formula  symmetry  theory  remark  result
SrLa4ON4  I4/m  r2SCAN with spin–orbit coupling  The undoped crystal's own electrons and holes change the coefficient by 10 μV/K or more up to 10¹⁸ per cm³ at 600 K and up to 10¹⁹ at 900 K, and the second set's often at heavier doping and lower temperature too. Those values, of which some even have their sign reversed, hang on the gap, and on giving electrons and holes the same relaxation time. r2SCAN usually makes a gap too narrow. HSE06 gives these bands a gap of 1.31 eV  undoped Seebeck coefficient at 600 K in the density-of-states scattering model -595 uV/K; undoped Seebeck coefficient at 900 K in the density-of-states scattering model -423 uV/K
CaY2Te4  P2/m  r2SCAN with spin–orbit coupling  The undoped crystal's own electrons and holes change the coefficient by 10 μV/K or more up to 10¹⁹ per cm³ at 900 K, and the second set's often at heavier doping and lower temperature too. Those values hang on the gap, and on giving electrons and holes the same relaxation time. r2SCAN usually makes a gap too narrow. HSE06 gives these bands a gap of 0.90 eV  undoped Seebeck coefficient at room temperature in the density-of-states scattering model 245 uV/K; undoped Seebeck coefficient at 600 K in the density-of-states scattering model 43 uV/K
chalcopyrite Ga0.5Al0.5As  -  r2SCAN with spin–orbit coupling  -  undoped Seebeck coefficient at 900 K in the density-of-states scattering model 11 uV/K
iridium antimonide (IrSb2)  P2_1/c  r2SCAN with spin–orbit coupling  The undoped crystal's own electrons and holes change the coefficient by 10 μV/K or more up to 10¹⁸ per cm³ at 600 K and up to 10¹⁹ at 900 K, and the second set's often at heavier doping and lower temperature too. Those values hang on the gap, and on giving electrons and holes the same relaxation time. HSE06 gives these bands a gap of 0.81 eV  undoped Seebeck coefficient at room temperature in the density-of-states scattering model 690 uV/K; undoped Seebeck coefficient at 600 K in the density-of-states scattering model 394 uV/K; undoped Seebeck coefficient at 900 K in the density-of-states scattering model 251 uV/K
BiSb7Te12  C2/m  r2SCAN with spin–orbit coupling  The undoped crystal's own electrons and holes change the coefficient by 10 μV/K or more up to 10¹⁸ per cm³ at 300 K, up to 10¹⁹ at 600 K and up to 10²⁰ at 900 K, and the second set's often at heavier doping and lower temperature too. Those values hang on the gap, and on giving electrons and holes the same relaxation time. r2SCAN usually makes a gap too narrow. In the DFT code and without spin-orbit coupling, HSE06 gives these bands a gap of 0.48 eV  undoped Seebeck coefficient at room temperature in the density-of-states scattering model -169 uV/K; undoped Seebeck coefficient at 600 K in the density-of-states scattering model -88 uV/K; undoped Seebeck coefficient at 900 K in the density-of-states scattering model -63 uV/K
La3Ge3Cl2  C2/m  HSE06 with spin–orbit coupling  -  undoped Seebeck coefficient at room temperature in the density-of-states scattering model -9 uV/K; undoped Seebeck coefficient at 600 K in the density-of-states scattering model -19 uV/K; undoped Seebeck coefficient at 900 K in the density-of-states scattering model -27 uV/K
silver tin arsenide (AgSn2As3)  Cc  HSE06 with spin–orbit coupling  -  undoped Seebeck coefficient at room temperature in the density-of-states scattering model -150 uV/K; undoped Seebeck coefficient at 600 K in the density-of-states scattering model -96 uV/K; undoped Seebeck coefficient at 900 K in the density-of-states scattering model -67 uV/K
cadmium beryllium telluride (Cd3BeTe4)  I-42m  HSE06 with spin–orbit coupling  -  undoped Seebeck coefficient at 900 K in the density-of-states scattering model -992 uV/K
Bi6GeSe10  R-3m  HSE06 with spin–orbit coupling  -  undoped Seebeck coefficient at room temperature in the density-of-states scattering model -188 uV/K; undoped Seebeck coefficient at 600 K in the density-of-states scattering model -149 uV/K; undoped Seebeck coefficient at 900 K in the density-of-states scattering model -120 uV/K
SrSnSeS  Pmm2  r2SCAN with spin–orbit coupling  The undoped crystal's own electrons and holes change the coefficient by 10 μV/K or more up to 10¹⁸ per cm³ at 600 K and up to 10¹⁹ at 900 K, and the second set's often at heavier doping and lower temperature too. Those values hang on the gap, and on giving electrons and holes the same relaxation time. r2SCAN usually makes a gap too narrow. HSE06 gives these bands a gap of 0.47 eV  undoped Seebeck coefficient at room temperature in the density-of-states scattering model 210 uV/K; undoped Seebeck coefficient at 600 K in the density-of-states scattering model 66 uV/K; undoped Seebeck coefficient at 900 K in the density-of-states scattering model 28 uV/K
holmium iridium silicide (HoIrSi3)  I4mm  HSE06  -  undoped Seebeck coefficient at room temperature in the density-of-states scattering model 4 uV/K; undoped Seebeck coefficient at 600 K in the density-of-states scattering model 7 uV/K; undoped Seebeck coefficient at 900 K in the density-of-states scattering model 9 uV/K
Tl2HgGeTe4  I-42m  r2SCAN with spin–orbit coupling  The undoped crystal's own electrons and holes change the coefficient by 10 μV/K or more up to 10¹⁹ per cm³ at 300 K, up to 10²⁰ at 600 K and up to 10²⁰ at 900 K, and the second set's often at heavier doping and lower temperature too. Those values, of which some even have their sign reversed, hang on the gap, and on giving electrons and holes the same relaxation time. r2SCAN usually makes a gap too narrow. HSE06 gives these bands a gap of 0.32 eV  undoped Seebeck coefficient at room temperature in the density-of-states scattering model -212 uV/K; undoped Seebeck coefficient at 600 K in the density-of-states scattering model -143 uV/K; undoped Seebeck coefficient at 900 K in the density-of-states scattering model -112 uV/K
bismuth telluride (Bi2Te3)  R3m  r2SCAN with spin–orbit coupling  The undoped crystal's own electrons and holes change the coefficient by 10 μV/K or more up to 10¹⁸ per cm³ at 300 K, up to 10²⁰ at 600 K and up to 10²⁰ at 900 K, and the second set's often at heavier doping and lower temperature too. Those values, of which some even have their sign reversed, hang on the gap, and on giving electrons and holes the same relaxation time. r2SCAN usually makes a gap too narrow. HSE06 gives these bands a gap of 0.25 eV  undoped Seebeck coefficient at room temperature in the density-of-states scattering model -371 uV/K; undoped Seebeck coefficient at 600 K in the density-of-states scattering model -228 uV/K; undoped Seebeck coefficient at 900 K in the density-of-states scattering model -175 uV/K
BeSnSb2  I-42d  HSE06 with spin–orbit coupling  -  undoped Seebeck coefficient at room temperature in the density-of-states scattering model 343 uV/K; undoped Seebeck coefficient at 600 K in the density-of-states scattering model 123 uV/K; undoped Seebeck coefficient at 900 K in the density-of-states scattering model 79 uV/K
Cd2Zn2TeSe3  C2  r2SCAN with spin–orbit coupling  -  undoped Seebeck coefficient at 600 K in the density-of-states scattering model -985 uV/K; undoped Seebeck coefficient at 900 K in the density-of-states scattering model -654 uV/K
yttrium rhodium silicide (YRh3Si2)  P6/mmm  HSE06 with spin–orbit coupling  -  undoped Seebeck coefficient at room temperature in the density-of-states scattering model 16 uV/K; undoped Seebeck coefficient at 600 K in the density-of-states scattering model 7 uV/K; undoped Seebeck coefficient at 900 K in the density-of-states scattering model -4 uV/K
vacancy-ordered double perovskite rubidium hexabromotitanate(IV)  -  r2SCAN with spin–orbit coupling  -  undoped Seebeck coefficient at 900 K in the density-of-states scattering model 797 uV/K
IrSbSe  Pca2_1  r2SCAN with spin–orbit coupling  The undoped crystal's own electrons and holes change the coefficient by 10 μV/K or more up to 10¹⁸ per cm³ at 900 K, and the second set's often at heavier doping and lower temperature too. Those values hang on the gap, and on giving electrons and holes the same relaxation time. r2SCAN usually makes a gap too narrow. HSE06 gives these bands a gap of 1.55 eV  undoped Seebeck coefficient at 600 K in the density-of-states scattering model -827 uV/K; undoped Seebeck coefficient at 900 K in the density-of-states scattering model -571 uV/K
CaB2C2  I4/mcm  r2SCAN with spin–orbit coupling  The undoped crystal's own electrons and holes change the coefficient by 10 μV/K or more up to 10¹⁸ per cm³ at 600 K and up to 10¹⁹ at 900 K, and the second set's often at heavier doping and lower temperature too. Those values hang on the gap, and on giving electrons and holes the same relaxation time. r2SCAN usually makes a gap too narrow. HSE06 gives these bands a gap of 0.98 eV  undoped Seebeck coefficient at 600 K in the density-of-states scattering model -275 uV/K; undoped Seebeck coefficient at 900 K in the density-of-states scattering model -249 uV/K
barium silicide (Ba3Si4)  P4_2/mnm  r2SCAN with spin–orbit coupling  The undoped crystal's own electrons and holes change the coefficient by 10 μV/K or more up to 10¹⁹ per cm³ at 300 K, up to 10²⁰ at 600 K and up to 10²¹ at 900 K, and the second set's often at heavier doping and lower temperature too. Those values, of which some even have their sign reversed, hang on the gap, and on giving electrons and holes the same relaxation time. r2SCAN usually makes a gap too narrow. HSE06 gives these bands a gap of 0.33 eV  undoped Seebeck coefficient at room temperature in the density-of-states scattering model -216 uV/K; undoped Seebeck coefficient at 600 K in the density-of-states scattering model -142 uV/K; undoped Seebeck coefficient at 900 K in the density-of-states scattering model -117 uV/K
strontium silver arsenide (SrAgAs)  P6_3/mmc  r2SCAN with spin–orbit coupling  The undoped crystal's own electrons and holes change the coefficient by 10 μV/K or more up to 10¹⁸ per cm³ at 300 K, up to 10¹⁹ at 600 K and up to 10¹⁹ at 900 K, and the second set's often at heavier doping and lower temperature too. Those values, of which some even have their sign reversed, hang on the gap, and on giving electrons and holes the same relaxation time. r2SCAN usually makes a gap too narrow. HSE06 gives these bands a gap of 0.32 eV  undoped Seebeck coefficient at room temperature in the density-of-states scattering model -155 uV/K; undoped Seebeck coefficient at 600 K in the density-of-states scattering model -95 uV/K; undoped Seebeck coefficient at 900 K in the density-of-states scattering model -76 uV/K
zirconium oxide (Zr6O11)  Pmm2  HSE06 with spin–orbit coupling  -  undoped Seebeck coefficient at 600 K in the density-of-states scattering model 362 uV/K; undoped Seebeck coefficient at 900 K in the density-of-states scattering model 218 uV/K